crystal	symmetry	case	theory	largest magnetic moment on any atom calculated with PBEsol+U+V [μB]
NiV<sub>2</sub>Te<sub>2</sub>O<sub>10</sub>	P-1	element: V	PBEsol+U+V (U and V by linear response)	1.72